formula  symmetry  method  average interband dielectric loss factor ε″ over the 800–2500 nm band
CaRh2B2  I4/mmm  r2SCAN meta-GGA  33
HfAuIn2  P4/mmm  r2SCAN meta-GGA  22